DFT results

With mBEEF, we obtain for LaInSe2 (lanthanum indium selenide) in Amm2 (remark: doubtful: the gap is so narrow that the bands may be inverted) a me* of 0.63 m_0.

Calculations on Co(OH)Cl in P6_3mc with r2SCAN+U+rVV10 yield a me* of 30.00 m_0.

With r2SCAN meta-GGA, we obtain for KTaF6 (potassium hexafluorotantalate) in Fm-3m a me* of 21.00 m_0.

With r2SCAN meta-GGA, we obtain for Mg2GeSiN4 in I-4 a me* of 0.38 m_0.

Calculations on Rb2CuHCl6 in I4/mmm with r2SCAN+rVV10 yield a me* of 1.40 m_0.